crystal & symmetry & method & result \\
\hline
K$_{2}$ZnO$_{2}$ & Immm & DFT (PBEsol) & unit cell volume (Z = 2) 174.2 Å³ \\
KPbFe$_{2}$Br$_{8}$ & C2/m & r2SCAN+U+rVV10 & volume of the conventional unit cell (Z = 2) 818.4 Å³; volume per atom 34.10 Å³ \\
Ag$_{3}$Mn(IO$_{3}$)$_{6}$ & P-1 & r2SCAN meta-GGA & unit cell volume (28 atoms) 416.1 Å³ \\
PbFCl-type EuBrF & - & r2SCAN meta-GGA & unit-cell volume 129.1 Å³; number of atoms in the cell 6 \\
GaNHF & P3m1 & r2SCAN+rVV10 & cell volume V 40.36 Å³; number of formula units Z 1; volume per atom 10.09 Å³ \\
PbGa$_{2}$Te$_{4}$ & Cccm & r2SCAN meta-GGA & unit cell volume 916.3 Å³; number of atoms in the cell 28 \\
GaB5Sb6 & Cm & r2SCAN meta-GGA & unit cell volume 471.6 Å³; number of atoms in the cell 24 \\
half-Heusler TiCoSb & F-43m & r2SCAN meta-GGA & unit cell volume (Z = 4) 200.5 Å³; volume per atom 16.71 Å³ \\